Calculated properties

When AgMgZn (I4mm, No. 107) (lattice parameters set to MgRhZn values) is calculated with r2SCAN, the density of states N(E) averaged over approximately E$_F$ ± 0.2 eV is 0.231 states/eV per atom, the ⟨v$_F$⟩ is 11.52 10⁵ m/s, the direction-averaged ω$_p$ is 7.823 eV, the intraband plasma energy for polarisation parallel to the basal plane is 8.345 eV, the ħω_p,c is 6.657 eV and the (ρλ)_avg over directions is 10.30 10⁻¹⁶ Ω m².

When BiGa$_2$Mg$_5$ (I4/mmm, No. 139) ((001) biaxial strain, ε$_∥$ = +1.6%, ε$_⊥$ = 0) is calculated with HSE06, the density of states N(E) averaged over approximately E$_F$ ± 0.2 eV is 0.403 states/eV per atom.

We ran PBEsol+SOC on AuCu$_4$Sc (F$\bar{4}$3m, No. 216) and found that its density of states N(E) averaged over approximately E$_F$ ± 0.2 eV is 0.557 states/eV per atom.

When MgRhZn (Imma, No. 74) (lattice parameters set to MgAgZn values) is calculated with mBEEF, the density of states N(E) averaged over approximately E$_F$ ± 0.2 eV is 0.773 states/eV per atom.

We ran HISS on Co$_3$Si (P6$_3$/mmc, No. 194) (-1.2% uniaxial strain parallel to [0001]) and found that its density of states N(E) averaged over approximately E$_F$ ± 0.2 eV is 0.430 states/eV per atom, its strain-induced change in total energy is 2.387 meV atom⁻¹ and its uniaxial tensile stress (negative in compression) is -6.350 GPa.

When AsBiGaLa (C222$_1$, No. 20) is calculated with HSE06 (remark: doubtful), the density of states N(E) averaged over approximately E$_F$ ± 0.2 eV is 0.019 states/eV per atom.

When an Al$_3$PtRu$_2$(010) slab (Cmmm, No. 65) (slab thickness = 12.6 Å) is calculated with HSE06, the density of states N(E) averaged over approximately E$_F$ ± 0.2 eV is 0.218 states/eV per atom.

When Co$_2$Sn$_2$Sr (I4/mmm, No. 139) is calculated with MS2, the density of states N(E) averaged over approximately E$_F$ ± 0.2 eV is 0.382 states/eV per atom.

We ran LDA on Fe2C (I4/mcm) and found that its density of states N(E) averaged over approximately E$_F$ ± 0.2 eV is 1.250 states/eV per atom, its spin polarisation in the vicinity of the Fermi level is -6.22 % and its highest spin magnetic moment among all atomic sites is 1.257 μB.

When CN$_2$TiZr$_2$ (P3m1, No. 156) is calculated with MGGAC, the density of states N(E) averaged over approximately E$_F$ ± 0.2 eV is 0.312 states/eV per atom.

When Ag$_2$YZr (Amm2, No. 38) is calculated with AM05, the density of states N(E) averaged over approximately E$_F$ ± 0.2 eV is 1.272 states/eV per atom and the ⟨v$_F$⟩ is 1.969 10⁵ m/s.

When AuPtSb$_2$ (P$\bar{3}$m1, No. 164) (lattice parameters set to PtAuBi$_2$ values) is calculated with HSE06, the density of states N(E) averaged over approximately E$_F$ ± 0.2 eV is 0.365 states/eV per atom and the ⟨v$_F$⟩ is 7.524 10⁵ m/s.

We ran HSE12s on Sc4PdAu2Ga (R-3m) and found that its density of states N(E) averaged over approximately E$_F$ ± 0.2 eV is 0.502 states/eV per atom.

We ran r2SCAN on Ag$_2$Cu$_2$InSn (I4mm, No. 107) and found that its density of states N(E) averaged over approximately E$_F$ ± 0.2 eV is 0.346 states/eV per atom.

We ran r2SCAN on Pb$_2$YZn (P4/nmm, No. 129) and found that its density of states N(E) averaged over approximately E$_F$ ± 0.2 eV is 0.408 states/eV per atom.

We ran PBEsol on ScCo2 (Fd-3m) (no spin) and found that its density of states N(E) averaged over approximately E$_F$ ± 0.2 eV is 1.274 states/eV per atom and its total energy with respect to the ferromagnetically initialised solution is 0.55 meV per Co atom.

When AuCd-type IrMo ((001)-plane biaxial strain: -2%) is calculated with LDA, the density of states N(E) averaged over approximately E$_F$ ± 0.2 eV is 0.686 states/eV per atom and the ⟨v$_F$⟩ is 5.591 10⁵ m/s.

When Au$_4$HfMn (C2/m, No. 12) is calculated with optPBE-vdW, the density of states N(E) averaged over approximately E$_F$ ± 0.2 eV is 0.389 states/eV per atom, the spin polarisation in the vicinity of the Fermi level is 19.85 % and the highest spin magnetic moment among all atomic sites is 3.983 μB.